First-principles data

Ta2Cr2C3 (space group R-3m) by PBEsol → net magnetic moment 0.00 μB/formula unit
GdNi (space group Cmcm) by BLYP (remark: in its own antiferromagnetic order) → net magnetic moment 0.00 μB/formula unit